hexagonal IrMnSi (P-62m, hexagonal) / DFT (r2SCAN) / reflectance at 450 nm: 42 % / reflectance at 550 nm: 47 % / reflectance at 633 nm: 48 % / reflectance at 650 nm: 50 %
orthorhombic Cu4Ca3Si4 (Immm, orthorhombic) / DFT (r2SCAN) / reflectance at 450 nm: 42 % / reflectance at 550 nm: 38 % / reflectance at 633 nm: 36 % / reflectance at 650 nm: 36 %